DFT results

formula	space group	method	result
Cs2 F1 H5 Si1	I4mm, No. 107	hybrid DFT (HSE06)	calculated least direct gap 4.34 eV; calculated band gap with spin-orbit coupling 4.00 eV
Mg4 Se5 Zn1	P21, No. 4	hybrid DFT (HSE06)	calculated least direct gap 3.38 eV; calculated band gap with spin-orbit coupling 3.26 eV; density 3.60 g/cm³; energy above competing phases 6 meV/atom
Be2 Br6 Mn1	Ibam, No. 72	hybrid DFT (HSE06)	calculated least direct gap 5.24 eV
Cl6 Na1 Os1	R-3, No. 148	hybrid DFT (HSE06)	calculated least direct gap 2.12 eV